DFT results

Crystal  Space group  Functional  Remark  Result
As1 La3 O6  P1  r2SCAN meta-GGA  -  magnetic moment 0.00 μB per formula unit
manganese phosphorus trisulfide  C2/m  r2SCAN+rVV10  -  net magnetic moment 0.00 μB/formula unit
O3 Ti1 V1  Pm-3m  v2-sregTM  not the ground state  net moment per formula unit 2.46 μB
P1 S1 U1  P4/nmm  BEEF-vdW  -  magnetic moment 2.44 μB/formula unit
Mo2 Se8 Ta1 V1  P3m1  SCAN  another spin order may be lower  total magnetic moment per formula unit 1.71 Bohr magnetons
O8 Se2 Sr1 Tl2  R-3m  r2SCAN+rVV10  -  net moment 0.00 μB/formula unit
rhombohedral nickel trifluoride  R-3c  HSE06 hybrid DFT  -  magnetic moment 1.0 μB per formula unit
Bi1 Mn1 Rh1  F-43m  DFT (PBEsol)  other calculations of this phase find no net moment  magnetic moment 3.52 μB per formula unit
Mn1 N2 Sc6 Zn1  R32  AM05  another spin order may be lower  magnetic moment per formula unit 3.87 μB
B36 Cd2 Hf6 Hg4 Sc15  C2/m  r2SCANh  -  total magnetic moment 0.00 μB/formula unit
Al2 Mn6 O1  P-3m1  HSE06 hybrid DFT  another spin order may be lower  magnetic moment 23.13 μB/formula unit
Cu6 Ti3 W5  P4/mmm  DFT (PBE)  -  magnetic moment 1.1 μB per formula unit
PdMnNi3  Imm2  r2SCAN meta-GGA  another spin order may be lower  net magnetic moment 6.22 μB per formula unit
ScTaCoRu  F-43m  r2SCAN meta-GGA  -  total magnetic moment per formula unit 1.05 Bohr magnetons
B4 La1 Pr1 Rh6  P6/mmm  r2SCAN+SOC  another spin order may be lower  magnetic moment 2.00 μB per formula unit
lithium amide  Pnma  r2SCAN+D3  -  net magnetic moment 0.00 μB/formula unit
Mn2FeWO6  P1  r2SCAN+U  -  magnetic moment per formula unit 0.00 μB
Lu5Cu3O12  Pc  r2SCAN+U  -  net magnetic moment 0.00 μB per formula unit
Mn2 O6 Ti1  P-31m  GAM  not the ground state  magnetic moment per formula unit 6.00 μB
B4 Cr1 Fe2 Ni1  Pmma  r2SCAN meta-GGA  the magnetic order is undecided  net magnetic moment 4.50 μB/formula unit
Al2O2ClF  P-1  r2SCAN+rVV10  -  magnetic moment per formula unit 0.00 μB
C2 La1 O6 Rb1  R-3m  r2SCAN meta-GGA  -  net moment per formula unit 0.00 μB
Al8 Co1 Ti2  P4/mmm  r2SCAN meta-GGA  -  magnetic moment 0.00 μB/formula unit
Na2CuFe3O8  Pm  r2SCAN meta-GGA  the magnetic order is undecided  magnetic moment per formula unit 0.00 μB
SrMn3O6  R3  r2SCAN meta-GGA  the magnetic order is undecided  total spin moment per formula unit 1.0 μB
Ni1 Pt8  I4/mmm  HSE06 hybrid DFT  doubtful  net magnetisation 4.52 μB per formula unit
LiCuFe2S4  P-1  r2SCAN meta-GGA  -  net moment 0.00 μB/formula unit
Ge1 Mn2 O5  C2/c  r2SCAN meta-GGA  -  net magnetisation 0.00 μB per formula unit
Sr2Ga2O5  Pbca  r2SCAN meta-GGA  -  net magnetisation 0.00 μB per formula unit
Ge1 In1 Te1  P3m1  r2SCAN+rVV10  -  net moment 0.00 μB/formula unit
Hf2 O8 Ta1 Ti1  C222  SOGGA11  not the ground state  magnetic moment 0.98 μB per formula unit
TmPO4  I41/amd  r2SCAN meta-GGA  4f moments left out  magnetic moment 0.00 μB/formula unit